Simulation summary

According to GGA-PBEsol, Cr3CoBe3B2 (space group P-62m) has a formation energy of -0.24 eV per atom.
According to RPA@r2SCAN, trigonal CuYMgAsP (space group #156) (superlattice, 1/1 stacking) has a formation energy of -1.02 eV per atom.
According to r²SCAN, β′-AlTiNi2 has a colour CIELAB (L*) of 75, a colour CIELAB (a*) of -6, a colour CIELAB (b*) of 3 and a colour CIELAB (C*) of 7.
According to MACE-MPA-0 (machine-learned potential), In4P3As (space group R-3m) has a lowest optical phonon at the zone centre (negative if imaginary) of 54.19 cm⁻¹.